DFT results

[a learned potential, harmonic, on a structure that the potential relaxed and DFT didn't] Ir₂La₄I₃ in P3̄m1: upper-to-lower edge frequency ratio of the lowest phonon band gap (machine-learning potential, 1 if no gap) = 1, vibrational zero-point energy calculated with a machine learning force field = 16.6 meV atom⁻¹, S_vib (298 K, MLIP) = 433.8 J/(mol K)
[r2SCAN+rVV10] MnK₂P₂S₆ in P2₁/c: S_vib(50 K) = 53 J/(mol K), S_vib(100 K) = 134 J/(mol K), S_vib(200 K) = 262 J/(mol K), S_vib(298 K) = 353 J/(mol K), S_vib(600 K) = 530 J/(mol K), S_vib(1000 K) = 668 J/(mol K)
[r²SCAN] IrPtAgO₆ in P3̄1c: energy above the convex hull = 62 meV atom⁻¹, cohesion energy = 4.15 eV per atom, DOS(E_F) = 0.34 per eV per atom, unenhanced Sommerfeld coefficient γ = 7.11 mJ/(mol K²), mass density = 9.03 g/cm^3, spin-orbit-corrected formation energy per atom = -0.540 eV per atom
[r²SCAN] Pd₃NiTiZr₂As₄ in Pm: energy above the convex hull = 19 meV atom⁻¹, cohesion energy = 4.90 eV per atom, DOS(E_F) = 0.12 per eV per atom, unenhanced Sommerfeld coefficient γ = 3.1 mJ/(mol K²), mass density = 7.98 g/cm^3